Simulation summary

With GGA-PBE, we obtain for CdAlGaS4 [P2] (+2% uniaxial strain along [100]) a distance from cadmium to the furthest atom in its first coordination sphere of 2.578 angstrom and a mean strain normal to the load axis of -0.625 %.